{"compound": "Zn2V3O8", "space_group": "R-3m", "method": "r2SCAN+U", "B/G ratio": 2.90, "longitudinal sound velocity vL [km/s]": 6.98, "shear sound velocity [km/s]": 3.39, "average sound velocity [km/s]": 3.81, "Debye temperature TD [K]": 513, "minimum lattice thermal conductivity [W m⁻¹ K⁻¹]": 1.6}
{"compound": "ordered Mg0.2Hg0.8Se0.4Te0.6", "space_group": "I-4m2, No. 119", "method": "WC", "volume per atom [Å³/atom]": 30.9}
{"compound": "MoV3O6", "space_group": "R3, No. 146", "method": "r2SCAN+U, under hydrostatic pressure", "hydrostatic bulk modulus [GPa]": 216.1}
{"compound": "AlMgLa", "space_group": "P-62m, No. 189", "method": "DFT (r2SCAN)", "resistivity × MFP, worst axis [×10⁻¹⁶ Ω m²]": 104}
{"compound": "ZnAl2Se4", "space_group": "Fd-3m", "system": "at 300 K", "method": "DFT (r2SCAN)", "phonon frequency below which 50% of the heat is carried for a grain size of 100 nm [cm-1]": 66, "phonon frequency below which 90% of the heat is carried for a grain size of 100 nm [cm-1]": 152}
{"compound": "bismuth tungstate", "space_group": "C2/m, No. 12", "system": "negative charge carriers (e⁻)", "method": "HSE06 + spin-orbit coupling", "maximum PF/τ at room temperature [×10¹⁰ W/(m K² s)]": 12, "maximum PF/τ at 600 K [×10¹⁰ W/(m K² s)]": 19, "maximum PF/τ at 900 K [×10¹⁰ W/(m K² s)]": 26}
{"compound": "Pt5ZrMg4", "space_group": "P4/mmm, No. 123", "method": "DFT (r2SCAN)", "modulus of rigidity [GPa]": 54.0, "elastic modulus (E) [GPa]": 143, "Poisson ratio (ν)": 0.32, "density [g cm⁻³]": 12.1, "bulk modulus [GPa]": 136, "universal elastic anisotropy (AU)": 1.9}
{"compound": "glassy Zn–Ga–O (22.7 at.% Zn, 21.8 at.% Ga and 55.5 at.% O)", "method": "r2SCAN+rVV10", "remark": "a learned potential made the glass", "density [g cm⁻³]": 5.32}